{"formula": "Ba2Ca2SeSTe2", "sg": "Pm", "case": "1 + 1 superlattice", "xc": "GLLB-SC", "remark": "doubtful", "mean electron mass [m_e]": 0.41}
{"formula": "La2Pd2O7", "sg": "Fd-3m", "xc": "r²SCAN", "strongest infrared line [cm-1]": 522, "strongest infrared line's intensity [km/mol]": 4290, "total infrared intensity [km/mol]": 7685, "highest polar longitudinal frequency [cm-1]": 587}
{"formula": "CePtGe", "sg": "Pmmn", "xc": "r²SCAN", "states at the Fermi level per eV per atom of its element (Ce 5d)": 0.25, "states at the Fermi level per eV per atom of its element (Ce 4f)": 1.71, "states at the Fermi level per eV per atom of its element (Pt 5d)": 0.12, "states at the Fermi level per eV per atom of its element (Ge 4s)": 0.010, "states at the Fermi level per eV per atom of its element (Ge 4p)": 0.20}
{"formula": "montroydite (HgO)", "xc": "r²SCAN and r²SCAN+rVV10", "static permittivity": 10.8, "observed": "static permittivity = 12.6 (298 K, red form, at 100 kHz)"}
{"formula": "Ca2ScAu4Ga3", "sg": "P-4m2", "xc": "r²SCAN", "mean Bader charge (Ca) [e]": 1.45, "mean Bader charge (Sc) [e]": 1.56, "mean Bader charge (Au) [e]": -1.25, "mean Bader charge (Ga) [e]": 0.18}
{"formula": "NaAsTeO5", "sg": "P-1", "xc": "r²SCAN", "energy of formation [eV/atom]": -1.44}
{"formula": "Ti2Au2CuZnAl2", "sg": "P-4m2", "xc": "HSE", "volume [Å³/atom]": 15.5}
{"formula": "ZnSnAs2 (100) [I-42d]/CuBr (100) [F-43m] heterojunction, lattice match 2", "xc": "r²SCAN+rVV10 with HSE06 band edges", "remark": "not checked against measurements", "valence offset (film less substrate) [eV]": 1.11, "conduction offset (film less substrate) [eV]": -0.43}